{"formula": "LuCu6O8", "sg": "No. 225", "xc": "SevenNet-l3i5 (machine-learned potential)", "volume of the conventional unit cell [Å³]": 795.1, "number of atoms in the cell": 60}
{"formula": "W3Ta3PtAg", "sg": "No. 47", "xc": "GGA-PBEsol", "unit cell volume [Å³]": 130.6, "number of atoms in the cell": 8}
{"formula": "Sr2Ni3O8", "sg": "No. 12", "xc": "PET-OMat-S+D3(BJ) (machine-learned potential)", "unit cell volume [Å³]": 314.7, "number of formula units Z": 2}
{"formula": "ordered Cd0.8Zn0.2Se0.4Te0.6", "sg": "No. 160", "xc": "GGA-PBEsol", "volume of the unit cell (hexagonal axes, 30 atoms) [Å³]": 912.3}